NaLa$_4$AuO$_8$ [#65] by r²SCAN -> cell volume (28 atoms) 424.2 Å³
MgLaY [#107] by BEEF-vdW -> cell volume 189.0 Å³, number of atoms in the cell 6